Calculated properties

According to the study of a defect (r2SCAN+rVV10, against HSE06's band edges, with one trapped carrier's self-interaction removed), Al_Sn in magnesium tin nitride (No. 227) has an energy of formation of the defect with the Fermi energy at the gap centre, in the growth limit that favours it of 0.80 eV.